Calculated properties

Within r2SCAN meta-GGA, trigonal Fe2Co in #164 is found to have a volume of the conventional unit cell (3 atoms) of 34.38 Å³ and a volume per atom of 11.46 Å³.